First-principles data

compound	symmetry	method	maximum polar-mode LO frequency ω_LO [cm⁻¹]
AgCuFe2O4 (silver copper iron oxide)	P-6m2	r2SCAN+U and HSE06	714
Rb3BP2	C2/c	r2SCAN and r2SCAN+rVV10	1172
V5S8 (vanadium sulfide)	C2/m	r2SCAN+U and PBEsol+U	420
BiGaCr2S6	P21/m	r2SCAN and PBEsol+U	420